## film of Sc2S3 (001) on Cu2O (110)
r2SCAN+rVV10 results
minimum interfacial distance: 2.05 Å